DFT results

* Al3As2Sb (P3m1): PET-MAD-S 1.6 (machine-learned potential) cell volume (Z = 1) 150.2 Å³
* CsKNaP (P-3m1): DFT-r2SCAN unit-cell volume (Z = 2) 280.0 Å³
* IrNiCu (P3m1): PET-OMat-S (machine-learned potential) volume of the unit cell (Z = 1) 38.09 Å³, volume per atom 12.70 Å³
* Hf9Re4Fe (P63/mmc): DFT-r2SCAN cell volume (Z = 2) 532.8 Å³, volume per atom 19.03 Å³
* MoGePt (I4mm): DFT-PBEsol volume of the unit cell 91.01 Å³, number of formula units Z 2, volume per atom 15.17 Å³
* Ga4BP5 (R3m): PET-OMat-S (machine-learned potential) conventional cell volume (hexagonal axes, 30 atoms) 568.8 Å³
* Nb9AsO25 (P4/n): r²SCAN+rVV10 cell volume (70 atoms) 940.6 Å³
* Ta2Nb9 (C2/m): DFT-PBEsol unit-cell volume (22 atoms) 385.0 Å³, volume per atom 17.50 Å³
* Pt2CuIn (I4/mmm): r²SCAN+SOC cell volume V (Z = 2) 123.1 Å³, volume per atom 15.39 Å³
* ZnBe3Te4 (P3m1): r²SCAN+rVV10 volume of the unit cell (Z = 1) 190.6 Å³
* Mo2RhAl (Pmmm): DFT-PBEsol unit-cell volume (Z = 1) 57.99 Å³, volume per atom 14.50 Å³
* Cs3Mg3BrCl8 (Cm): PBEsol+D3(BJ) conventional cell volume 779.6 Å³, number of atoms in the cell 30
* Cs2YbCl4 (I4/mmm): DFT-HSE06 unit cell volume (Z = 2) 499.3 Å³
* silicon dichloride (Pnma): HSE06+D3 unit cell volume (Z = 4) 352.6 Å³, volume per atom 29.38 Å³
* AuInPd (F-43m): SevenNet-0 (machine-learned potential) cell volume V (12 atoms) 258.5 Å³
* SnSiGeO6 (P1): PET-OMat-S (machine-learned potential) conventional cell volume (9 atoms) 136.9 Å³, volume per atom 15.22 Å³
* MgBeTe2 (I-42d): r²SCANh volume of the conventional unit cell 441.8 Å³, number of formula units Z 4, volume per atom 27.61 Å³
* TlSr2SbO6 (P21/c): DFT-r2SCAN conventional cell volume (Z = 2) 280.4 Å³
* MgHfAu2 (Fm-3m): PET-OMAD-S (machine-learned potential) volume of the conventional unit cell (16 atoms) 288.6 Å³
* Mg2VPt9 (P4/mmm): DFT-r2SCAN unit cell volume (Z = 1) 179.6 Å³
* alpha-NiS (P63/mmc): DFT (LDA) volume of the unit cell (Z = 2) 49.33 Å³
* Ti3Ta2Nb3 (Immm): DFT-r2SCAN cell volume 285.0 Å³, number of formula units Z 2
* BaW2ReN6 (Amm2): DFT-r2SCAN volume of the unit cell (Z = 2) 293.0 Å³
* double perovskite Ba2CdWO6: MACE-MPA-0 (machine-learned potential) conventional cell volume 615.8 Å³, number of atoms in the cell 40
* CaZrN2 (R-3m): PET-OMAD-S (machine-learned potential) cell volume V (hexagonal axes, 12 atoms) 155.7 Å³
* CrCo4Ga3 (Pmmm): DFT-r2SCAN (remark: doubtful) cell volume V 93.90 Å³, number of atoms in the cell 8
* Sn4PoSe3 (Pm): r²SCAN+rVV10 conventional cell volume 234.3 Å³, number of atoms in the cell 8
* Ta2NbWSe6 (R3): PET-OMAD-S (machine-learned potential) volume of the conventional unit cell (hexagonal axes) 586.4 Å³, number of atoms in the cell 30
* Li2V8Au3H7 (Cmme): DFT-PBEsol unit cell volume 782.4 Å³, number of atoms in the cell 80, volume per atom 9.780 Å³
* LiInO2 (P41212): DFT (LDA) volume of the conventional unit cell (Z = 4) 208.0 Å³
* LiPd2Sn (Fm-3m): DFT-PBE unit-cell volume 256.2 Å³, number of atoms in the cell 16
* Ba2CuAuAs2 (P-3m1): DFT-HSE06 volume of the conventional unit cell 319.4 Å³, number of formula units Z 2